compound, symmetry, system, method, optimal orientation-averaged p-type S²σ from a model fitted to full e-ph matrix elements [μW/(cm K²)]
RbTlHfSe3, No. 11, -, "a model fitted to full electron-phonon transport (PBEsol, on bands fitted to HSE06's, with spin-orbit coupling)", 3.2
InS, No. 194, carriers: holes, "a model fitted to full electron-phonon transport (PBEsol, on bands fitted to HSE06's)", 5.1